compound  space group  case  theory  remark  result
Sr2AgAu6Zn  C2/m  -  r²SCAN  -  reflectance (450 nm) 56 %; reflectance (550 nm) 63 %; reflectance (633 nm) 61 %; reflectance (650 nm) 60 %
Mn3OF5  C2/m  -  r²SCAN  -  volume 12.3 Å³/atom
orthorhombic CoNiSi2  Pmc21, No. 26  +0.5% biaxial strain in the (001) plane  GFN1-xTB (tight binding)  -  volume 13.0 Å³/atom
tetragonal Pt6ZnIn  P4/mmm, No. 123  -  r²SCAN  -  unscreened plasma energy of free electrons 5.58 eV; least unscreened plasma energy over polarisations 5.43 eV; lowest plasmon 23.25 eV; sunlight absorbed by an opaque piece 35 %; daylight through a 10 nm film 13 %; width of hyperbolic range 0.00 eV
rhombohedral Ag4CaP2  R-3m, No. 166  -  r²SCAN  -  lowest optical phonon at the zone centre (negative if imaginary) 48.72 cm⁻¹
LuRhZn4  F-43m  -  r²SCAN  -  mean Bader basin volume (Lu) 13.8 Å³; mean Bader basin volume (Rh) 20.9 Å³; mean Bader basin volume (Zn) 13.7 Å³
V2B3 in contact with InGaAs2(110)  -  -  r²SCAN  -  interface energy 1.72 J/m²
BaCdBiF  -  (100)-oriented film, about 9 Å thick (on the ordered crystal's own axes), with P for the outermost Bi  AM05  -  electron affinity 1.41 eV
rhombohedral SrCa2TeO6  R-3, No. 148  -  optPBE-vdW  -  lowest optical phonon at the zone centre (negative if imaginary) 139.5 cm⁻¹
monoclinic Tl2PaZr2Se6  C2/m, No. 12  -  r2SCAN+rVV10  -  volume 28.4 Å³/atom
monoclinic LaSbTe  P21/m, No. 11  -  optB86b-vdW  -  density 6.96 g/cm³; energy above competing phases -88 meV/atom; states at Fermi level 0.15 per eV per atom
monoclinic La2CoRh2Ni  C2/m, No. 12  +1.6% uniaxial strain along [010]  HSE  -  calculated band gap 0.00 eV
Nb2VRh  P4/mmm  +3% biaxial strain in the (001) plane  SG4  without LO-TO splitting  top optical phonon 268 cm-1
Al(111) (Fm-3m) on top of MgMoN2(10-14) (P63/mmc), coincidence cell 2  -  -  r2SCAN+rVV10  this method failed a lab check: work of separation  work of separation 2.97 J/m²
monoclinic CaIn2Si2O8  P21/c, No. 14  -  HSE  -  calculated least direct gap 4.65 eV; calculated band gap with spin-orbit coupling 4.64 eV
NbN(100) (Fm-3m) on AlO2H(100) (Pnma), coincidence cell 2  -  -  r2SCAN+rVV10 with HSE06 band edges  this method failed a lab check: a barrier's change between two metals on one substrate  electron barrier 2.64 eV; hole barrier 5.21 eV